r2SCAN+rVV10 predicts that LiIBr5 in P-1 has a mean Bader charge (Li) of 0.91 e, a mean Bader charge (I) of 0.74 e and a mean Bader charge (Br) of -0.33 e. DFT (r2SCAN) gives Ca2Ge3O8 in C2/m, no. 12 (T = 300 K) a cubic forces at classical thermal displacements percent of harmonic of 13, a four phonon percent of heat carrying phonons scattering of 6 and a tunnelling percent of conductivity of 6.